Simulation summary

| compound | symmetry | case | method | remark | result |
|---|---|---|---|---|---|
| Na6Nb8O35P5 | R32, no. 155 | - | HSE06 | - | calculated band gap 0.38 eV |
| GaPtCo2Ge | Amm2, no. 38 | P = 6 GPa | MACE-MPA-0 (machine-learned potential) | - | volume 14.5 Å³/atom |
| Ni5Zn4Si2 | Immm | slab: large | RPBE | - | adsorption energy of COOH by RPBE -0.72 eV |
| VMo2CoP4 | P-3m1 | - | r2SCAN with spin–orbit coupling | - | orbital moments (spins along a, V) -0.005 μB |
| NaLuGeO4 (sodium lutetium germanate) | Pnma, no. 62 | - | r2SCAN | - | hole mass (along b) 2.3 m_e; hole mass (along c) 6.0 m_e; hole mass (along a) 11 m_e |
| In4ZnIr2 | R-3m, no. 166 | - | r2SCAN | - | reflectance (450 nm) 52 %; reflectance (550 nm) 53 %; reflectance (633 nm) 58 %; reflectance (650 nm) 58 % |
| Bi2Sn4Sb | R-3m, no. 166 | - | r2SCAN+rVV10 | - | nearest neighbours (Sn–Bi) 3.05 Å; nearest neighbours (Sn–Sb) 3.05 Å |
| Be2CuCa2P3 | P63/mmc, no. 194 | - | r2SCAN | - | states at the Fermi level per eV per atom of its element (Ca 3d) 0.089; states at the Fermi level per eV per atom of its element (Cu 3d) 0.016; states at the Fermi level per eV per atom of its element (P 3p) 0.018 |
| In4P2AsSb | P3m1, no. 156 | - | PBEsol | - | lowest optical phonon at the zone centre (negative if imaginary) 29.51 cm⁻¹ |
| Pt4Pd3Ru | I4/mmm, no. 139 | - | r2SCAN with spin–orbit coupling | - | orbital moments (spins along a, Pt) 0.006 μB |
| Na3TlTe2O6 | P-3, no. 147 | - | r2SCAN | - | electrons per atom (filled shells, Tl 6s) 1.9; band centre from the valence band top (filled shells, Tl 6s) -3.35 eV; electrons per atom (filled shells, Tl 6p) 0.7; band centre from the valence band top (filled shells, Tl 6p) -2.62 eV; electrons per atom (filled shells, Te 5s) 1.2; band centre from the valence band top (filled shells, Te 5s) -8.29 eV |
| ZrInCuS3 | Cmcm, no. 63 | - | HSE06 | - | calculated least direct gap 0.94 eV; calculated band gap with spin-orbit coupling 0.94 eV |
| ZnMgCdSSe2 | Cc, no. 9 | +1.5% axial strain in the [010] direction | r2SCAN | - | lowest optical phonon at the zone centre (negative if imaginary) 48.25 cm⁻¹; mean electronic relative permittivity 5.306; long-wavelength refractive index (mean over directions) 2.303 |
| BeHgTe2 | P-4m2, no. 115 | - | r2SCAN+rVV10 | - | electrons per atom (filled shells, Hg 5d) 10; band centre from the valence band top (filled shells, Hg 5d) -7.23 eV; electrons per atom (filled shells, Te 5s) 1.7; band centre from the valence band top (filled shells, Te 5s) -11.59 eV; electrons per atom (filled shells, Te 5p) 4.5; band centre from the valence band top (filled shells, Te 5p) -2.87 eV |
| SnHf3O8 | P2, no. 3 | - | the Bethe-Salpeter equation (on r2SCAN's bands, from G0W0's gap) | - | calculated photon energy of the first bright exciton (counted from G0W0's gap) 5.63 eV |
| TlZr3C2Sb | P3m1, no. 156 | - | r2SCAN | - | volume 18.2 Å³/atom |
| Ni4TiZr2Sb4 | I-42m, no. 121 | - | HSE06 with spin–orbit coupling | - | undoped conductivity over relaxation time (a, 600 K) 0.013 ×10¹⁸ per Ω m s; undoped conductivity over relaxation time (a, 900 K) 0.22 ×10¹⁸ per Ω m s; undoped conductivity over relaxation time (c, 600 K) 0.0098 ×10¹⁸ per Ω m s; undoped conductivity over relaxation time (c, 900 K) 0.16 ×10¹⁸ per Ω m s |
| Ta2RuO7 | P1, no. 1 | - | r2SCAN+rVV10 | - | largest atomic moment 1.05 μB; magnetisation 0.00 T; lead of parallel spins over the best other order -22 meV per magnetic atom |
| RbIBr4 | C2/c, no. 15 | - | r2SCAN+rVV10 | - | electron density of states mass 6.9 m_e; effective density of conduction states at 300 K 4.5e+20 per cm³; distance to the next conduction band 0.00 eV; hole mass 3.1 m_e; hole density of states mass 7.8 m_e; effective density of valence states at 300 K 5.5e+20 per cm³ |
| TaTi3Te8 | R-3m, no. 166 | - | r2SCAN+rVV10 | - | shear modulus 17.6 GPa; Young's modulus 44.3 GPa; Poisson ratio 0.26; density 6.62 g/cm³; hydrostatic bulk modulus 28.4 GPa; universal anisotropy index 2.6 |
| R3m BaTiO3(11-20) on R-3c IrF3(10-14) | - | - | r2SCAN+rVV10 with HSE06 band edges | - | valence offset (film less substrate) -1.39 eV; conduction offset (film less substrate) -0.952 eV |
| BiAgCa2Se4 | P2/m, no. 10 | neutral Bi-site vacancy, periodic cell with 32 atoms | r2SCAN | - | mean outward shift of the defect site's first shell of neighbours 0.112 Å; largest shift of a host atom 0.262 Å |
| Pb4TeSe3 | Cmmm, no. 65 | - | r2SCAN+rVV10 | - | electron density of states mass 0.21 m_e; effective density of conduction states at 300 K 2.5e+18 per cm³; distance to the next conduction band 0.40 eV; hole mass 0.15 m_e; hole density of states mass 0.22 m_e; effective density of valence states at 300 K 2.6e+18 per cm³ |
| Ga7P2As3Sb2 | Cm, no. 8 | - | LDA | - | calculated band gap 0.00 eV |
| V(110)/CuPN2(110) stack | - | - | r2SCAN+rVV10 | this method failed a lab check: work of separation | work of separation 4.21 J/m² |
| C12H8N4S | C2/c | - | r2SCAN+rVV10 shifted to the HSE06 gap | - | onset of direct absorption at 1 per μm 3.62 eV; calculated onset above band gap 0.06 eV; onset of direct absorption at 10 per μm 3.65 eV; direct absorption at 589 nm 0.00 per μm; efficiency of an ideal solar cell 0.5 μm thick by direct absorption 0.8 % |
| SnGa3In3 | P63/m, no. 176 | - | r2SCAN | - | unscreened plasma energy of free electrons 8.17 eV; least unscreened plasma energy over polarisations 7.65 eV; lowest plasmon 12.22 eV; plasmonic quality −ε1/ε2 at 633 nm 2.9; sunlight absorbed by an opaque piece 9 %; daylight through a 10 nm film 12 % |
| Ir5CrMo2 | Amm2, no. 38 | - | r2SCAN with spin–orbit coupling | - | orbital moments (spins along a, Cr) 0.070 μB |
| AgBaLiGeS4 | I-4, no. 82 | 300 K | r2SCAN | - | frequency below which heat is carried in 100 nm grains (50%) 40 cm-1; frequency below which heat is carried in 100 nm grains (90%) 101 cm-1 |
| Al4Pd2RhLa | R-3m, no. 166 | neutral Pd-on-Rh antisite defect, periodic cell with 32 atoms | SG4 | - | density of states within about 0.4 eV of the Fermi level 0.500 states/eV per atom |
| RhScGe | P-62m, no. 189 | +1.6% axial strain in the [11-20] direction | r2SCAN+rVV10 | - | calculated band gap 0.00 eV |
| Ti4HfC5 | R-3m, no. 166 | - | HSE06 | - | density of states within about 0.4 eV of the Fermi level 0.103 states/eV per atom |